r2SCAN meta-GGA predicts that La2IrPdCu in #129 has a ΔE_f of -0.60 eV per atom.

r2SCAN meta-GGA predicts that PmBiO4 in C2/c has a ΔE_f of -2.15 eV per atom.

TPSS gives ZrIn2Ga in P4/mmm a mean density of states in a window of roughly ±0.2 eV centred on E_F of 0.397 states/eV per atom and a mean magnitude of the group velocity on the Fermi surface of 6.488 10⁵ m/s.

r2SCAN meta-GGA predicts that La3Ir3Ga8 in #71 has a volume per atom of 19.4 Å³ per atom.

r2SCAN meta-GGA predicts that ordered Ta0.2Nb0.8Mo in #123 has a PDOS(E_F) of tantalum 5d orbitals per eV per atom of Ta of 0.36, a PDOS(E_F) of niobium 4d orbitals per eV per atom of Nb of 0.39 and a PDOS(E_F) of molybdenum 4d orbitals per eV per atom of Mo of 0.53.

r2SCAN+rVV10 predicts that a-Hf0.76La0.16Si0.08O0.881N0.692 (remark: a learned potential made the glass) has a mean Born charge of Hf of 4.69 e, a mean Born charge of La of 4.34 e, a mean Born charge of N of -3.16 e, a mean Born charge of O of -2.65 e and a mean Born charge of Si of 3.37 e.

r2SCAN+U and HSE06 gives Y3FeO6 in #36 a highest thickness-shear piezoelectric coupling K² of 0.9 %, a maximum e_31,f of a clamped film of 0.28 C/m² and a maximum energy harvesting figure of merit of 0.63 GPa.

r2SCAN meta-GGA predicts that Mn3FeP4 in Pm has a density of electronic states at ε_F of 0.36 per eV per atom.

Stillinger-Weber (force field) gives ordered Cd0.5Hg0.5S in #115 (external pressure of 2 GPa) a volume per atom of 24.3 Å³ per atom.

r2SCAN meta-GGA gives Mg3Ga3Sn in Cmmm an unscreened Drude plasma frequency ħω_p of 5.28 eV, a minimum principal-axis bare plasma energy ħω_p,min of 4.57 eV, an energy of the lowest plasmon mode of 13.08 eV, a localized surface plasmon resonance quality factor −ε_1/ε_2 at 633 nm of 1.5, an opaque-surface solar absorptance α_sol of 20 % and a light transmittance τ_v of a 10 nm layer of 21 %.

r2SCAN meta-GGA gives Sr2Pd6AlSi in #12 a real part of the dielectric function at 633 nm of 0.24 and an Im(ε) at 633 nm of 17.

r2SCAN meta-GGA gives Na2LiSbSe4 in #82 (constrained to the Na2LiPSe4 lattice) an average nearest-neighbor distance ⟨d_NN⟩ of 2.613 Å and a ⟨d_NN⟩ (Sb site, 4-fold coordination) of 2.473 Å.